First-principles data

crystal, space group, functional, result
I2IrLa4Pt, "P2/m, #10", r2SCAN+rVV10, energy above hull 0.0 meV/atom; cohesive energy 5.49 eV/atom; states at Fermi level 0.60 per eV per atom; unenhanced Sommerfeld coefficient 11.36 mJ/(mol K²); density 7.74 g/cm³; formation energy with spin-orbit coupling -1.276 eV/atom
Hf4Ru5Y, "P4/mmm, #123", r2SCAN, energy above hull 0.0 meV/atom; cohesive energy 6.88 eV/atom; states at Fermi level 0.22 per eV per atom; unenhanced Sommerfeld coefficient 5.3 mJ/(mol K²); density 12.49 g/cm³; formation energy with spin-orbit coupling -0.777 eV/atom
S6V5, "P-31c, #163", r2SCAN, energy above hull 0.0 meV/atom; cohesive energy 5.05 eV/atom; states at Fermi level 0.20 per eV per atom; unenhanced Sommerfeld coefficient 5.3 mJ/(mol K²); density 4.13 g/cm³
Br4CuMn, "P2, #3", r2SCAN+U+rVV10, energy above hull 52 meV/atom; states at Fermi level 0.11 per eV per atom; unenhanced Sommerfeld coefficient 1.56 mJ/(mol K²); density 4.78 g/cm³
AgAu2Sn8, "C2/m, #12", r2SCAN, energy above hull 135 meV/atom; cohesive energy 3.17 eV/atom; states at Fermi level 0.42 per eV per atom; unenhanced Sommerfeld coefficient 10.9 mJ/(mol K²); density 8.75 g/cm³; formation energy with spin-orbit coupling 0.084 eV/atom
AgCeMg, "P-62m, #189", r2SCAN, energy above hull 0.0 meV/atom; cohesive energy 3.05 eV/atom; states at Fermi level 0.87 per eV per atom; unenhanced Sommerfeld coefficient 6.15 mJ/(mol K²); density 5.89 g/cm³
AuHf3, "Pm-3n, #223", r2SCAN, energy above hull 51 meV/atom; cohesive energy 5.92 eV/atom; states at Fermi level 0.78 per eV per atom; unenhanced Sommerfeld coefficient 7.36 mJ/(mol K²); density 15.11 g/cm³; formation energy with spin-orbit coupling -0.325 eV/atom
Sc2Fe3Cu, P63/mmc, r2SCAN, energy above hull 66 meV/atom; cohesive energy 4.44 eV/atom; states at Fermi level 0.70 per eV per atom; unenhanced Sommerfeld coefficient 9.90 mJ/(mol K²); density 6.03 g/cm³